First-principles data

Task: estimate the SevenNet-l3i5 (machine-learned potential) result for HfZr2RuN2 (Amm2).
Answer: unit-cell volume 178.1 Å³, number of formula units Z 2 and volume per atom 14.84 Å³

Task: estimate the r2SCAN result for HfZr2O6 (R-3m).
Answer: unit cell volume (hexagonal axes, Z = 3) 337.8 Å³ and volume per atom 12.51 Å³

Task: estimate the LDA result for tungsten disulphide (WS2) (P-3m1).
Answer: unit-cell volume (3 atoms) 50.43 Å³

Task: estimate the r2SCAN result for LiCu2N2 (I4/mmm).
Answer: conventional cell volume (10 atoms) 93.92 Å³

Task: estimate the MACE-MPA-0 (machine-learned potential) result for inverse spinel magnesium orthostannate (Imma).
Answer: cell volume V 335.0 Å³ and number of atoms in the cell 28

Task: estimate the r2SCAN result for SrSn2O3 (Pnma).
Answer: cell volume 448.8 Å³ and number of atoms in the cell 24

Q: What does PBEsol give for Zr3Co2Cu3 (P-62m)?
A: The volume of the conventional unit cell (8 atoms) is 121.9 Å³.

Q: What does BEEF-vdW give for Mg2AlGaTe2Se3 (C2/m)?
A: The unit-cell volume is 985.2 Å³, the number of formula units Z is 4 and the volume per atom is 27.37 Å³.

Q: What does PBE give for cubic potassium hexachlorotellurate?
A: The cell volume V is 1123 Å³, the number of formula units Z is 4 and the volume per atom is 31.18 Å³.

Q: What does HISS give for Pt2Pd3Ni3 (Pmmm) (remark: doubtful: the cell isn't fully relaxed)?
A: The unit-cell volume is 112.0 Å³, the number of atoms in the cell is 8 and the volume per atom is 14.00 Å³.

Q: What does PBEsol give for AlB2-type niobium diboride (P6/mmm)?
A: The volume of the unit cell (3 atoms) is 27.28 Å³.

Task: estimate the MACE-MPA-0 (machine-learned potential) result for bismuth antimonide (BiSb) (F-43m).
Answer: unit-cell volume 369.3 Å³ and number of atoms in the cell 8

Q: What does r2SCAN give for NbW2AlC2 (P63/mmc)?
A: The unit cell volume is 151.9 Å³ and the number of formula units Z is 2.

Task: estimate the r2SCAN+D3(BJ)-ATM result for Cs2Rb2Li2BiSb (Pm).
Answer: unit-cell volume 330.6 Å³, number of atoms in the cell 8 and volume per atom 41.32 Å³

Task: estimate the r2SCAN+rVV10 result for Ba5Pb3 (P63/mcm).
Answer: cell volume V 722.2 Å³ and number of formula units Z 2

Q: What does r2SCAN give for BaCdO2 (P3121)?
A: The conventional cell volume is 235.2 Å³, the number of atoms in the cell is 12 and the volume per atom is 19.60 Å³.

Task: estimate the PBEsol+D3(BJ) result for In2Al2As3Sb (Pm).
Answer: unit-cell volume 209.4 Å³ and number of formula units Z 1

Q: What does MACE-MPA-0+D3(BJ) (machine-learned potential) give for silicon dioxide (SiO2) (P6322)?
A: The conventional cell volume is 188.6 Å³ and the number of atoms in the cell is 12.

Q: What does r2SCAN+U give for Sr7V2O6(PO4)2P2 (P-3m1)?
A: The unit cell volume is 444.1 Å³ and the number of formula units Z is 1.

Task: estimate the r2SCAN+rVV10 result for C14H16S4 (P-1).
Answer: conventional cell volume 663.7 Å³, number of atoms in the cell 68 and volume per atom 9.760 Å³

Task: estimate the r2SCANh result for Ti15VS32 (R-3m).
Answer: unit cell volume (hexagonal axes, 144 atoms) 2828 Å³

Q: What does r2SCAN give for Na5AgAs2 (C2/m)?
A: The cell volume is 375.1 Å³ and the number of formula units Z is 2.

Task: estimate the r2SCAN result for Mg16Cr7N24Se (Pm).
Answer: unit-cell volume (48 atoms) 566.4 Å³ and volume per atom 11.80 Å³

Task: estimate the r2SCAN result for Ra3Tc2O7 (I4/mmm).
Answer: volume of the unit cell 367.9 Å³ and number of formula units Z 2